DFT results

pyrite platinum dinitride, mobile electrons
functional: r2SCAN+SOC
Seebeck coefficient at 600 K (doping 1e+18 per cm³): -797 μV/K
Seebeck coefficient at 600 K (doping 1e+19 per cm³): -599 μV/K
Seebeck coefficient at 600 K (doping 1e+20 per cm³): -405 μV/K
Seebeck coefficient at 600 K (doping 1e+21 per cm³): -232 μV/K

rhodium monosilicide (RhSi) [Pnma]
functional: r²SCAN
bulk modulus: 212 GPa